When Ba₂CdO₃ (P-3m1, No. 164) is calculated with PET-MAD-S 1.6 (machine-learned potential), the unit cell volume is 108.1 Å³ and the number of formula units Z is 1.

When MgAl₂ZrN₄ (R-3m, No. 166) is calculated with r2SCAN, the unit cell volume (hexagonal axes) is 269.0 Å³, the number of atoms in the cell is 24 and the volume per atom is 11.21 Å³.

We ran PBE on Ge3Si3N8 (Pm) and found that its unit cell volume is 163.8 Å³ and its number of formula units Z is 1.

When hafnium dioxide (Pnma, No. 62) is calculated with PET-OMAD-S (machine-learned potential), the unit cell volume is 244.2 Å³, the number of formula units Z is 4 and the volume per atom is 20.35 Å³.